DFT results

formula; symmetry; method; remark; result
Ni5I2O12; No. 1; r2SCAN+rVV10; -; volume of the unit cell (Z = 1) 200.3 Å³
BeHgZnTe3 (beryllium mercury zinc telluride); No. 44; hybrid DFT (HSE06); -; volume of the unit cell (12 atoms) 342.9 Å³
La-Pd-Sn compound LaPdSn2; No. 62; PET-OMAD-S (machine-learned potential); -; "volume of the unit cell 377.8 Å³; number of atoms in the cell 16; volume per atom 23.61 Å³"
Zr3Zn2O (zirconium zinc oxide); No. 213; DFT (r2SCAN); -; "volume of the unit cell (Z = 4) 387.8 Å³; volume per atom 16.16 Å³"
SnSi2O6; No. 5; rigid-ion Morse (force field); -; "volume of the unit cell (Z = 2) 266.8 Å³; volume per atom 14.82 Å³"
Sr6SiGeO2; No. 44; DFT (PBEsol); -; "volume of the unit cell 501.2 Å³; number of formula units Z 2; volume per atom 25.06 Å³"
Rh-Pt-Al-Ga compound RhPt2AlGa; No. 65; DFT (PBEsol); -; "volume of the unit cell 288.8 Å³; number of atoms in the cell 20; volume per atom 14.44 Å³"
HfNbN2; P-6m2; MACE-MPA-0 (machine-learned potential); -; volume of the unit cell (4 atoms) 45.44 Å³
TlO2H; No. 31; DFT (r2SCAN); -; volume of the unit cell (8 atoms) 90.40 Å³
Sc-Ti-In compound Sc2TiIn3; No. 123; N12; doubtful; "volume of the unit cell 123.3 Å³; number of atoms in the cell 6"
WBiI (tungsten bismuth iodide); No. 187; DFT-LDA; -; volume of the unit cell (Z = 2) 144.8 Å³
B4N2AsP; Pm; AM05; -; volume of the unit cell (8 atoms) 71.67 Å³